Computed values

crystal  space group  theory  remark  second-order nonlinear coefficient d22 [pm/V]  second-order nonlinear coefficient d16 [pm/V]  second-order nonlinear coefficient d14 [pm/V]  second-order nonlinear coefficient d23 [pm/V]
monoclinic AgP₃Se₆  C2  r2SCAN  signs depend on the cell's orientation  113  36.9  18.5  -13.1